Calculated properties

DFT (PBEsol) gives the (001) surface of MgZnS2 (Pnma) (6.9 Å film) a surface electron affinity of 3.43 eV.
SevenNet-0 (machine-learned potential) predicts that In3AlSe6 (R3) (+0.75% biaxial strain in the (0001) plane) has a lowest optical phonon at the zone centre (negative if imaginary) of 23.19 cm⁻¹.
r2SCAN meta-GGA gives Al3Co4Si (P4/mmm) an interband ε2 (3 eV) of 11 and an interband ε2 (5 eV) of 9.2.
PET-OMat-S (machine-learned potential) gives ZnCuAg2 (C2/m) a lowest optical phonon at the zone centre (negative if imaginary) of 78.94 cm⁻¹.
r2SCAN meta-GGA gives VBaN2 (Cmce) (at 600 K) a cubic forces at classical thermal displacements percent of harmonic of 21, a four phonon percent of heat carrying phonons scattering of 16 and a tunnelling percent of conductivity of 18.
r²SCAN + SOC predicts that holes in RbH2PO2 (Pnma) (remark: The holes are so heavy that they may hop rather than move in bands, which the calculation assumes) has a Seebeck coefficient at 300 K (doping 1e+18 per cm³) of 778 μV/K, a Seebeck coefficient at 300 K (doping 1e+19 per cm³) of 580 μV/K, a Seebeck coefficient at 300 K (doping 1e+20 per cm³) of 381 μV/K and a Seebeck coefficient at 300 K (doping 1e+21 per cm³) of 180 μV/K.
HSE06 hybrid DFT gives the (102) facet of ZrSeS2 (P2_1/m) (top layer half a layer of S, then half a layer of S, Zr, half a layer of S, Se, Se, half a layer of S and Zr, from the bulk band edges) a surface electron affinity of 4.33 eV.
r2SCAN meta-GGA predicts that SnIn2Rh3 (P-3m1) has an absorption of a small sphere in water (400 to 700 nm) of 18 μm²/μm³ and an absorption of a small sphere in water (700 to 1350 nm) of 9.3 μm²/μm³.
r²SCAN+rVV10 gives CdTe(100) covered by FeSi(100), coincidence cell 2 a work of separation of 1.30 J/m², a shortest distance across of 2.56 Å and an interface dipole of 0.0681 eV.
MACE-MPA-0 (machine-learned potential) predicts that the (010) facet of Mo2WGe6 (Fmmm) (8.2 Å film) has a surface energy of 1.31 J/m2.
DFT (PBEsol) gives TaYMgPbO6 (F-43m) a mean electron mass of 0.77 m_e.
r2SCAN meta-GGA gives AgLuFr2F6 (Fm-3m) a mean Bader charge (Fr) of 0.93 e, a mean Bader charge (Ag) of 0.79 e, a mean Bader charge (Lu) of 2.32 e and a mean Bader charge (F) of -0.83 e.
r2SCAN meta-GGA predicts that CuNiZr (I4mm) has a bulk modulus of 150 GPa.
r²SCAN shifted to the HSE06 gap predicts that MgBeS2 (P-4m2) has a refractive index at long wavelengths of 2.10, an electronic permittivity of 4.40, a refractive index at 589 nm of 2.15, a birefringence at long wavelengths of 0.004, a birefringence at 589 nm of 0.004 and a Abbe number of 28.
PET-OMAD-S (machine-learned potential) predicts that BiTl2Ag3O6 (C2/m) has a volume of 16.7 Å³/atom.
HSE06 hybrid DFT gives MoHoSr2O6 (P2_1/c) (remark: 4f moments left out) a sizes of the largest moments within atomic spheres (Mo) of 0.52 μB.
HSE06 hybrid DFT predicts that V_O-Si_Hf in monoclinic HfO2 (remark: some electrons of Si_Hf–v_O(-4) may be the host's own) has a transition level above valence band (-2/-4) of 5.22 eV and a transition level below conduction band (-2/-4) of 0.47 eV.
r²SCAN+rVV10 shifted to the HSE06 gap gives TmNdCs2Se4 (P2/m) a refractive index at 589 nm (perpendicular to the ab plane) of 2.37, a refractive index at 589 nm (along b) of 2.48 and a refractive index at 589 nm (along a) of 2.49.
r²SCAN with HSE06 band edges predicts that a Sc5Si3/AlGaAs2(001) Schottky contact (remark: this method failed its lab check) has an electron barrier of 0.40 eV and a hole barrier of 1.34 eV.
r2SCAN meta-GGA predicts that Li8InO6 (R-3) has a site moments (O) of 0.15 μB.
r2SCAN meta-GGA predicts that PtNi3Fe4 (Pmma) has a site moments (Pt) of 0.34 μB.
r²SCAN+U predicts that Os2Al2Cu3CaO12 (Pn-3) (no spin) has a density of 7.36 g/cm³ and a states at Fermi level of 0.626 per eV per atom.
r²SCAN+rVV10 gives BaSnS2 (P21/c) a nearest neighbours (Sn–S) of 2.52 Å and a nearest neighbours (Ba–S) of 3.14 Å.
r2SCAN meta-GGA gives Ga2Pt4ZrSc (P-6m2) a states at the Fermi level of 0.50 per eV per atom.
r2SCAN meta-GGA gives Ir5NbMg2B2 (P4/mbm) an interband ε2 (3 eV) of 19 and an interband ε2 (5 eV) of 12.
r²SCAN+D3(BJ) gives ZnCu2Br4 (I-42m) a hole mass (harmonic mean over directions) of 1.131 m_e.
r²SCAN+rVV10 predicts that Pm-3m SmRh(110) on F-43m AlSb(110) has a shortest distance across of 2.43 Å and an interface dipole of -0.913 eV.
r²SCAN+rVV10 predicts that Ga2SrSb2 (R-3m) has a states at the Fermi level of 0.017 per eV per atom.
r2SCAN meta-GGA predicts that the (001) facet of RuTiYSi2 (I-4m2) (top layer half a layer of Y, then Si) has a work function of 2.94 eV.
r2SCAN meta-GGA gives IrPtCa2O6 (C2/m) an electrons per atom (filled shells, Pt 5d) of 7.7, a band centre from the valence band top (filled shells, Pt 5d) of -4.66 eV, an electrons per atom (filled shells, Ir 5d) of 6.7, a band centre from the valence band top (filled shells, Ir 5d) of -3.74 eV, an electrons per atom (filled shells, O 2p) of 5.0 and a band centre from the valence band top (filled shells, O 2p) of -4.40 eV.
r2SCAN meta-GGA gives Al2MnNb (P4/mmm) an energy of formation of -0.35 eV/atom.
r2SCAN meta-GGA gives MgF2 (P-6m2) a bulk modulus of 82 GPa. Experiment gives MgF2 (rutile, P42/mnm) a bulk modulus of 101.5 GPa (single crystal, 293 K, adiabatic, Hill average from single-crystal constants, ultrasonic pulse).